DFT results

compound & space group & method & tuned short-range Hartree–Fock exchange fraction [%] & quadratic spread of the Wannier function used to tune the functional [Å²] \\
\hline
monoclinic Tl2Te3 & C2/c & an optimally tuned hybrid (PBE-based) & 19.1 & 6.26 \\